Computed values

r2SCAN predicts that a (111)-oriented half-Heusler MgAuSn surface has a surface energy γ of 0.85 J m⁻².
r2SCAN+rVV10 gives a (100)-oriented Si$_2$(CN$_2$)N$_2$ surface in #32 a surface energy γ of 1.57 J m⁻².
r2SCAN gives a (001)-oriented SrRhGe$_3$ surface in #65 a surface energy γ of 0.98 J m⁻².
r2SCAN+rVV10 gives the (001) surface of Ba2Zn in I4/mmm a surface energy γ of 0.33 J m⁻².
r2SCAN+rVV10 predicts that a (10-14)-oriented As$_2$Te$_2$S surface in #166 (As-terminated, with Te beneath) has a surface energy γ of 0.28 J m⁻².
r2SCAN predicts that a (010)-oriented InAuAs$_2$ surface in #12 (thickness t = 7.4 Å) has a surface energy γ of 0.69 J m⁻².
r2SCAN+rVV10 gives a (110)-oriented Mg$_2$Rh surface in #139 (thickness t = 11.2 Å) (remark: doubtful: it includes the strain energy of another functional's geometry) a surface energy γ of 1.63 J m⁻².
r2SCAN predicts that a (11-26)-oriented Ti$_3$MoFe$_8$ surface in #160 has a surface energy γ of 2.59 J m⁻².
r2SCAN+rVV10 gives a (001)-oriented Ca$_3$Bi$_2$O$_7$ surface in #36 a surface energy γ of 0.81 J m⁻².
r2SCAN gives the (010) surface of BaSc2(SeO3)4 in P-1 a surface energy γ of 0.41 J m⁻².
r2SCAN gives a (110)-oriented ErZrSb surface in #139 (terminated by half a plane of Zr, with ErSb beneath) a surface energy γ of 1.24 J m⁻².
r2SCAN predicts that a (210)-oriented Hf$_5$Se$_4$ surface in #87 has a surface energy γ of 0.84 J m⁻².
r2SCAN predicts that a (21-32)-oriented LaPt$_3$Ga$_2$ surface in #191 has a surface energy γ of 1.26 J m⁻².
PBEsol predicts that a (001)-oriented SrPd$_2$Al$_2$ surface in #139 has a surface energy γ of 0.97 J m⁻².
r2SCAN gives a (001)-oriented σ-Nb$_2$Al surface (terminated by half a plane of Nb, with Nb$_6$Al$_5$ beneath) a surface energy γ of 2.38 J m⁻².
r2SCAN+rVV10 predicts that HgBeTe2(102) in I-42d has a surface energy γ of 0.39 J m⁻².